{"compound": "Zn4SeTe3", "space_group": "P-4m2", "method": "DFT-r2SCAN", "cell volume V [Å³]": 216.4, "number of formula units Z": 1}
{"compound": "Nb3Ru6MnFe2", "space_group": "Immm", "method": "DFT-r2SCAN", "volume of the unit cell [Å³]": 351.6, "number of atoms in the cell": 24}
{"compound": "La6GaSn2", "space_group": "P-62m", "method": "DFT-PBEsol", "volume of the conventional unit cell [Å³]": 275.8, "number of atoms in the cell": 9}
{"compound": "Pd5Pt2Zn", "space_group": "Pbam", "method": "DFT-r2SCAN", "conventional cell volume (16 atoms) [Å³]": 236.6}
{"compound": "GdRu2Si2", "space_group": "I4/mmm", "method": "LDA+U", "unit-cell volume (10 atoms) [Å³]": 161.1, "volume per atom [Å³]": 16.11}
{"compound": "Ba2SI2", "space_group": "Ibam", "method": "DFT-PBE", "conventional cell volume [Å³]": 922.5, "number of formula units Z": 4}
{"compound": "Na2Ag2Al", "space_group": "Immm", "method": "DFT-r2SCAN", "unit cell volume (Z = 2) [Å³]": 230.3, "volume per atom [Å³]": 23.03}
{"compound": "AgAu5In2", "space_group": "I4/mmm", "method": "DFT-PBEsol", "conventional cell volume (Z = 2) [Å³]": 286.5}
{"compound": "Zr2WSi2", "space_group": "P4/mbm", "method": "DFT-r2SCAN", "cell volume V (Z = 2) [Å³]": 170.2, "volume per atom [Å³]": 17.02}
{"compound": "Ti4Nb3MoN4", "space_group": "I4mm", "method": "SevenNet-l3i5 (machine-learned potential)", "remark": "doubtful: it relaxed to a cell whose proportions differ from the given one's by over 8%", "volume of the conventional unit cell [Å³]": 305.0, "number of formula units Z": 2}
{"compound": "Mg2Y2MnS6", "space_group": "C2/m", "method": "MACE-MPA-0 (machine-learned potential)", "unit cell volume [Å³]": 469.2, "number of atoms in the cell": 22}
{"compound": "MgY2", "space_group": "P4/mmm", "method": "SOGGA", "unit-cell volume [Å³]": 168.3, "number of formula units Z": 2, "volume per atom [Å³]": 28.04}
{"compound": "TaNb6Co6", "space_group": "R-3m", "method": "DFT-r2SCAN", "volume of the unit cell (hexagonal axes, Z = 3) [Å³]": 549.4}
{"compound": "gamma-TiCu", "space_group": "P4/nmm", "method": "DFT (LDA)", "unit cell volume [Å³]": 53.03, "number of atoms in the cell": 4, "volume per atom [Å³]": 13.26}
{"compound": "Cd3Sn3Se5Te", "space_group": "C2/m", "method": "DFT-r2SCAN", "unit-cell volume (Z = 2) [Å³]": 621.0}
{"compound": "Sr2NbSnO6", "space_group": "P4/mmm", "method": "DFT-r2SCAN", "unit cell volume (Z = 1) [Å³]": 134.0}
{"compound": "BaCa2PN", "space_group": "P6_3/mmc", "method": "DFT-r2SCAN", "conventional cell volume [Å³]": 708.0, "number of formula units Z": 6, "volume per atom [Å³]": 23.60}
{"compound": "Mg8Os3SiH18", "space_group": "Cmmm", "method": "DFT-r2SCAN", "cell volume [Å³]": 568.2, "number of atoms in the cell": 60}
{"compound": "RbGaPo2", "space_group": "C2/c", "method": "DFT-r2SCAN", "cell volume (Z = 4) [Å³]": 665.6}
{"compound": "SrIrRhS6", "space_group": "P312", "method": "DFT (LDA)", "unit cell volume (Z = 1) [Å³]": 174.7, "volume per atom [Å³]": 19.41}
{"compound": "ordered PdS0.5Se0.5", "space_group": "P-4m2", "method": "DFT-r2SCAN", "volume of the conventional unit cell [Å³]": 81.25, "number of atoms in the cell": 4}
{"compound": "SiSbH", "space_group": "P3m1", "method": "r2SCAN+D3(BJ)", "unit cell volume [Å³]": 69.40, "number of formula units Z": 1, "volume per atom [Å³]": 23.13}
{"compound": "ordered W0.25Mo0.75S2", "space_group": "Imm2", "method": "rev-vdW-DF2", "unit cell volume (24 atoms) [Å³]": 429.1, "volume per atom [Å³]": 17.88}
{"compound": "Na3HF2", "space_group": "C2/m", "method": "SevenNet-l3i5 (machine-learned potential)", "volume of the unit cell (Z = 4) [Å³]": 313.4}
{"compound": "TiSiO4", "space_group": "P63mc", "method": "PBEsol+U", "volume of the unit cell (12 atoms) [Å³]": 252.3, "volume per atom [Å³]": 21.03}
{"compound": "Ba2SrRe2N6", "space_group": "C2/m", "method": "DFT-r2SCAN", "unit cell volume [Å³]": 427.9, "number of atoms in the cell": 22}
{"compound": "MnNi6Ga", "space_group": "P-6m2", "method": "DFT-PBEsol", "cell volume (Z = 1) [Å³]": 87.19}
{"compound": "Mo4ZnGaC2", "space_group": "P-6m2", "method": "r2SCAN+rVV10", "volume of the unit cell [Å³]": 104.7, "number of formula units Z": 1}
{"compound": "La2Pd5Ga3", "space_group": "Ibam", "method": "DFT-r2SCAN", "unit cell volume (Z = 4) [Å³]": 774.8}
{"compound": "Cs2PdSb2", "space_group": "I4/m", "method": "DFT-r2SCAN", "conventional cell volume [Å³]": 1844, "number of formula units Z": 8}
{"compound": "CaCo5", "space_group": "P6/mmm", "method": "SevenNet-l3i5 (machine-learned potential)", "unit cell volume (6 atoms) [Å³]": 84.01, "volume per atom [Å³]": 14.00}
{"compound": "C15 ZrZn2", "space_group": "Fd-3m", "method": "BLYP", "unit cell volume (24 atoms) [Å³]": 425.0}